Within r2SCAN, Ba2ErSbO6 (space group Fm-3m) (at 300 K) is found to have a cubic-to-harmonic force ratio in percent at classical thermal displacements of 14, a % of heat-carrying phonon scattering from 4ph processes of 19 and a wave-like tunneling share of κL in percent of 5.

Within r2SCAN, β-lanthanum pentaborate (evaluated at temperature T = 300 K) is found to have a cubic-to-harmonic force ratio in percent at classical thermal displacements of 12, a % of heat-carrying phonon scattering from 4ph processes of 6 and a wave-like tunneling share of κL in percent of 10.

Within r2SCAN, hexagonal Zr₂InN (space group P6₃/mmc) (evaluated at temperature T = 300 K) is found to have a cubic-to-harmonic force ratio in percent at classical thermal displacements of 14, a % of heat-carrying phonon scattering from 4ph processes of 7 and a wave-like tunneling share of κL in percent of 0.00.

Within r2SCAN, D022 tantalum trialuminide (space group I4/mmm) (evaluated at temperature T = 600 K) is found to have a cubic-to-harmonic force ratio in percent at classical thermal displacements of 16, a % of heat-carrying phonon scattering from 4ph processes of 9 and a wave-like tunneling share of κL in percent of 2.

Within r2SCAN, monoclinic copper zinc silicon sulfide (Cu₂ZnSiS₄) (space group Pc) (evaluated at temperature T = 600 K) is found to have a cubic-to-harmonic force ratio in percent at classical thermal displacements of 28, a % of heat-carrying phonon scattering from 4ph processes of 22 and a wave-like tunneling share of κL in percent of 8.

monoclinic cesium trivanadate (CsV₃O₈) (space group P2₁/m) (evaluated at temperature T = 300 K) was studied in r2SCAN, where its cubic-to-harmonic force ratio in percent at classical thermal displacements equals 15, its % of heat-carrying phonon scattering from 4ph processes equals 9 and its wave-like tunneling share of κL in percent equals 18.

Within r2SCAN+U, orthorhombic vanadyl pyrophosphate ((VO)₂P₂O₇) (space group Pbcn) (evaluated at temperature T = 300 K) is found to have a cubic-to-harmonic force ratio in percent at classical thermal displacements of 13, a % of heat-carrying phonon scattering from 4ph processes of 9 and a wave-like tunneling share of κL in percent of 8.

Within r2SCAN, orthorhombic K₃Cu₂O₄ (space group Cmcm) (evaluated at temperature T = 600 K) is found to have a cubic-to-harmonic force ratio in percent at classical thermal displacements of 29, a % of heat-carrying phonon scattering from 4ph processes of 19 and a wave-like tunneling share of κL in percent of 28.

tetragonal germanium dioxide (GeO₂) (space group I4̄2d) (evaluated at temperature T = 600 K) was studied in r2SCAN, where its cubic-to-harmonic force ratio in percent at classical thermal displacements equals 21, its % of heat-carrying phonon scattering from 4ph processes equals 55 and its wave-like tunneling share of κL in percent equals 9.

Within r2SCAN, trigonal SrAlGeH (space group P3m1) (evaluated at temperature T = 600 K) is found to have a cubic-to-harmonic force ratio in percent at classical thermal displacements of 27 and a wave-like tunneling share of κL in percent of 2.

Within r2SCAN, inverse Heusler Fe₂CoGe (evaluated at temperature T = 600 K) is found to have a cubic-to-harmonic force ratio in percent at classical thermal displacements of 23, a % of heat-carrying phonon scattering from 4ph processes of 16 and a wave-like tunneling share of κL in percent of 5.

orthorhombic BaAl₂Se₄ (space group Cccm) (evaluated at temperature T = 600 K) was studied in r2SCAN+rVV10, where its cubic-to-harmonic force ratio in percent at classical thermal displacements equals 25, its % of heat-carrying phonon scattering from 4ph processes equals 12 and its wave-like tunneling share of κL in percent equals 11.

Within r2SCAN+rVV10, YBiSe3 (space group P21/m) (at 300 K) is found to have a cubic-to-harmonic force ratio in percent at classical thermal displacements of 20, a % of heat-carrying phonon scattering from 4ph processes of 8 and a wave-like tunneling share of κL in percent of 7.

orthorhombic samarium chromite (evaluated at temperature T = 600 K) was studied in r2SCAN+U, where its cubic-to-harmonic force ratio in percent at classical thermal displacements equals 19, its % of heat-carrying phonon scattering from 4ph processes equals 10 and its wave-like tunneling share of κL in percent equals 11.

tetragonal lead titanate (space group P4mm) (evaluated at temperature T = 300 K) was studied in r2SCAN, where its cubic-to-harmonic force ratio in percent at classical thermal displacements equals 15, its % of heat-carrying phonon scattering from 4ph processes equals 14 and its wave-like tunneling share of κL in percent equals 6.

Within r2SCAN+U, triclinic MgMnF₅ (space group P1̄) (evaluated at temperature T = 300 K) is found to have a cubic-to-harmonic force ratio in percent at classical thermal displacements of 19, a % of heat-carrying phonon scattering from 4ph processes of 18 and a wave-like tunneling share of κL in percent of 22.